Within r2SCAN, the sodium lithium tin bromide NaLiSn2Br6 in R3, no. 146 is found to have a bulk modulus of 9 GPa.
K3Au3Sb2 in R-3m was studied in r²SCAN+rVV10, where its bulk modulus equals 25 GPa.
the gadolinium cobalt germanide GdCoGe3 in I4mm, no. 107 was studied in r2SCAN, where its bulk modulus equals 108 GPa.
BaVNiP2 in I-4m2 was studied in r2SCAN, where its bulk modulus equals 78 GPa.
Within r2SCAN, the lanthanum rhodium copper germanide La2RhCuGe2 in P-6m2, no. 187 is found to have a bulk modulus of 91 GPa.
Within r2SCAN, the Ti-Ta-Pt compound Ti4TaPt5 in P4/mmm, no. 123 is found to have a bulk modulus of 221 GPa.
Within r2SCAN, the Eu-Au-In compound EuAuIn in Pnma, no. 62 is found to have a bulk modulus of 63 GPa.
the Pd-Au compound Pd2Au3 in P-3m1, no. 164 was studied in r2SCAN, where its bulk modulus equals 165 GPa.
Within HSE06, the La-Pd-Al compound LaPd2Al in R-3m, no. 166 is found to have a bulk modulus of 88 GPa.
Within r2SCAN, the Nb-Cr-Al compound Nb2Cr3Al in R-3m, no. 166 is found to have a bulk modulus of 214 GPa.
BaCu2SiSe3S in P1, no. 1 was studied in r²SCAN+rVV10, where its bulk modulus equals 40 GPa.
Within HSE06, the Ru-Ni compound Ru2Ni in Cmcm, no. 63 is found to have a bulk modulus of 305 GPa.